crystal	space group	functional	result
C8H11BF4N6O2	P-1	r²SCAN+rVV10	electron density of states mass 10 m_e; effective density of conduction states at 300 K 8.4e+20 per cm³; distance to the next conduction band 0.27 eV; hole mass 5.9 m_e; hole density of states mass 6.4 m_e; effective density of valence states at 300 K 4.1e+20 per cm³
KMnInCl4	P21/m	r²SCAN+U+rVV10	electron density of states mass 1.4 m_e; effective density of conduction states at 300 K 4e+19 per cm³; distance to the next conduction band of its spin 0.11 eV; hole mass 2.8 m_e; hole density of states mass 3.2 m_e; effective density of valence states at 300 K 1.5e+20 per cm³
Bi2O3(SeO4)	P1	DFT (r2SCAN)	electron density of states mass 5.5 m_e; effective density of conduction states at 300 K 3.3e+20 per cm³; distance to the next conduction band of its spin 0.05 eV; distance to the conduction bottom of the other spin 0.04 eV; hole mass 5.6 m_e; hole density of states mass 4.2 m_e
HfV2MoO6	R3	r²SCAN+U	electron density of states mass 31 m_e; effective density of conduction states at 300 K 4.4e+21 per cm³; distance to the next conduction band of its spin 1.21 eV; hole mass 26 m_e; hole density of states mass 23 m_e; effective density of valence states at 300 K 2.8e+21 per cm³
BaMo6O10	Pnma	r²SCAN+U	electron density of states mass 2.6 m_e; effective density of conduction states at 300 K 1e+20 per cm³; distance to the next conduction band of its spin 0.00 eV; distance to the conduction bottom of the other spin 0.12 eV; hole mass 6.1 m_e; hole density of states mass 7.7 m_e
Ba3GeN	C2/m	r²SCAN+rVV10	electron density of states mass 1.1 m_e; effective density of conduction states at 300 K 2.9e+19 per cm³; distance to the next conduction band 0.48 eV; hole mass 0.51 m_e; hole density of states mass 1.1 m_e; effective density of valence states at 300 K 3.1e+19 per cm³
B-type Dy2O3	-	DFT (r2SCAN)	electron density of states mass 1.1 m_e; effective density of conduction states at 300 K 2.9e+19 per cm³; distance to the next conduction band 0.72 eV
SrCeV2O8	I-4m2	DFT (r2SCAN)	electron density of states mass 39 m_e; effective density of conduction states at 300 K 6.1e+21 per cm³; distance to the next conduction band 0.00 eV; hole mass 3.9 m_e; hole density of states mass 7.2 m_e; effective density of valence states at 300 K 4.8e+20 per cm³
Cs2ZnTiSe4	Fddd	r²SCAN+rVV10	electron density of states mass 2.5 m_e; effective density of conduction states at 300 K 1e+20 per cm³; distance to the next conduction band 0.00 eV; hole mass 1.7 m_e; hole density of states mass 2.9 m_e; effective density of valence states at 300 K 1.2e+20 per cm³
Ca3GaSb3	Cmce	r²SCAN+rVV10	electron density of states mass 0.40 m_e; effective density of conduction states at 300 K 6.4e+18 per cm³; distance to the next conduction band 0.32 eV; hole mass 0.41 m_e; hole density of states mass 0.53 m_e; effective density of valence states at 300 K 9.6e+18 per cm³
Rb3HTe2O8	C2/m	DFT (r2SCAN)	electron density of states mass 0.61 m_e; effective density of conduction states at 300 K 1.2e+19 per cm³; distance to the next conduction band 1.04 eV; hole mass 13 m_e; hole density of states mass 11 m_e; effective density of valence states at 300 K 8.8e+20 per cm³
ZnB9N	R-3m	DFT (r2SCAN)	electron density of states mass 0.62 m_e; effective density of conduction states at 300 K 1.2e+19 per cm³; distance to the next conduction band 0.97 eV; hole mass 0.52 m_e; hole density of states mass 0.62 m_e; effective density of valence states at 300 K 1.2e+19 per cm³
K2AgAuCl6	C2/m	r²SCAN+rVV10	electron density of states mass 2.1 m_e; effective density of conduction states at 300 K 7.5e+19 per cm³; distance to the next conduction band 3.55 eV; hole mass 0.70 m_e; hole density of states mass 2.0 m_e; effective density of valence states at 300 K 6.9e+19 per cm³
K2GeO2S	C2/m	DFT (r2SCAN)	electron density of states mass 0.46 m_e; effective density of conduction states at 300 K 7.9e+18 per cm³; distance to the next conduction band 1.91 eV; hole mass 4.0 m_e; hole density of states mass 6.0 m_e; effective density of valence states at 300 K 3.7e+20 per cm³
CaO2	C2/c	DFT (r2SCAN)	electron density of states mass 10 m_e; effective density of conduction states at 300 K 8.3e+20 per cm³; distance to the next conduction band 0.00 eV; hole mass 2.9 m_e; hole density of states mass 7.5 m_e; effective density of valence states at 300 K 5.1e+20 per cm³
Al2V4O9	C2/c	r²SCAN+U	electron density of states mass 7.7 m_e; effective density of conduction states at 300 K 5.3e+20 per cm³; distance to the next conduction band of its spin 0.00 eV; hole mass 11 m_e; hole density of states mass 9.7 m_e; effective density of valence states at 300 K 7.6e+20 per cm³
Y2W2O9	Pbcn	DFT (r2SCAN)	electron density of states mass 4.8 m_e; effective density of conduction states at 300 K 2.6e+20 per cm³; distance to the next conduction band 0.00 eV; hole mass 2.3 m_e; hole density of states mass 6.0 m_e; effective density of valence states at 300 K 3.6e+20 per cm³
RbMnCl2F	P4/mmm	r²SCAN+U	electron density of states mass 0.44 m_e; effective density of conduction states at 300 K 7.3e+18 per cm³; distance to the next conduction band of its spin 0.21 eV; hole mass 4.6 m_e; hole density of states mass 13 m_e; effective density of valence states at 300 K 1.2e+21 per cm³
GaTeI7	Pc	r²SCAN+rVV10	electron density of states mass 5.1 m_e; effective density of conduction states at 300 K 2.9e+20 per cm³; distance to the next conduction band 0.00 eV; hole mass 1.9 m_e; hole density of states mass 2.4 m_e; effective density of valence states at 300 K 9.5e+19 per cm³
Na2ReH9	Pnma	DFT (r2SCAN)	electron density of states mass 2.5 m_e; effective density of conduction states at 300 K 1e+20 per cm³; distance to the next conduction band 0.01 eV; hole mass 6.2 m_e; hole density of states mass 8.1 m_e; effective density of valence states at 300 K 5.8e+20 per cm³
AgFeP2O7	P21/c	r²SCAN+U	electron density of states mass 31 m_e; effective density of conduction states at 300 K 4.2e+21 per cm³; distance to the next conduction band of its spin 0.00 eV; hole mass 20 m_e; hole density of states mass 13 m_e; effective density of valence states at 300 K 1.2e+21 per cm³
C18H12Cl4	P21/c	r²SCAN+rVV10	electron density of states mass 3.6 m_e; effective density of conduction states at 300 K 1.7e+20 per cm³; distance to the next conduction band 0.00 eV; hole mass 7.1 m_e; hole density of states mass 5.9 m_e; effective density of valence states at 300 K 3.6e+20 per cm³
ordered Rb2Se0.5S0.5	R-3m	r²SCAN+rVV10	electron density of states mass 0.34 m_e; effective density of conduction states at 300 K 5e+18 per cm³; distance to the next conduction band 1.77 eV; hole mass 6.4 m_e; hole density of states mass 15 m_e; effective density of valence states at 300 K 1.4e+21 per cm³
CuTcF7	C2/c	DFT (r2SCAN)	electron density of states mass 21 m_e; effective density of conduction states at 300 K 2.4e+21 per cm³; distance to the next conduction band of its spin 0.78 eV; hole mass 6.5 m_e; hole density of states mass 8.5 m_e; effective density of valence states at 300 K 6.3e+20 per cm³
Ac2MgRuO6	Fm-3m	DFT (r2SCAN)	electron density of states mass 3.1 m_e; effective density of conduction states at 300 K 1.4e+20 per cm³; distance to the next conduction band of its spin 0.00 eV; distance to the conduction bottom of the other spin 2.04 eV; hole mass 2.7 m_e; hole density of states mass 11 m_e
Lu2Ti2O5Se2	I4/mmm	DFT (r2SCAN)	electron density of states mass 2.1 m_e; effective density of conduction states at 300 K 7.5e+19 per cm³; distance to the next conduction band 0.02 eV; hole mass 0.76 m_e; hole density of states mass 2.7 m_e; effective density of valence states at 300 K 1.1e+20 per cm³
Na2In2GeS6	Cc	r²SCAN+rVV10	electron density of states mass 0.52 m_e; effective density of conduction states at 300 K 9.3e+18 per cm³; distance to the next conduction band 0.09 eV; hole mass 1.7 m_e; hole density of states mass 4.2 m_e; effective density of valence states at 300 K 2.1e+20 per cm³
SrIr2P2	P3221	DFT (r2SCAN)	electron density of states mass 3.8 m_e; effective density of conduction states at 300 K 1.8e+20 per cm³; distance to the next conduction band 0.22 eV; hole mass 0.60 m_e; hole density of states mass 2.0 m_e; effective density of valence states at 300 K 7.2e+19 per cm³
C15H17ClCuN2O2	P-1	r²SCAN+rVV10	electron density of states mass 16 m_e; effective density of conduction states at 300 K 1.6e+21 per cm³; distance to the next conduction band of its spin 0.77 eV; hole mass 27 m_e; hole density of states mass 14 m_e; effective density of valence states at 300 K 1.4e+21 per cm³
C17H13CuN3O6	C2	r²SCAN+rVV10	electron density of states mass 13 m_e; effective density of conduction states at 300 K 1.2e+21 per cm³; distance to the next conduction band of its spin 0.26 eV; distance to the conduction bottom of the other spin 0.93 eV; hole density of states mass 8.6 m_e; effective density of valence states at 300 K 6.3e+20 per cm³
Na2Au2P2S6	C2	DFT (r2SCAN)	electron density of states mass 0.91 m_e; effective density of conduction states at 300 K 2.2e+19 per cm³; distance to the next conduction band 0.72 eV; hole mass 1.1 m_e; hole density of states mass 2.9 m_e; effective density of valence states at 300 K 1.3e+20 per cm³
C17H13F4NO	P-1	r²SCAN+rVV10	electron density of states mass 13 m_e; effective density of conduction states at 300 K 1.1e+21 per cm³; distance to the next conduction band 0.06 eV; hole mass 11 m_e; hole density of states mass 9.9 m_e; effective density of valence states at 300 K 7.8e+20 per cm³